Calculated properties

tetragonal Pb2CsBr5 | r2SCAN+rVV10 | cell volume (32 atoms): 1070 Å³ | volume per atom: 33.45 Å³
VMoN (P31m) | DFT-PBEsol | cell volume: 99.84 Å³ | number of formula units Z: 3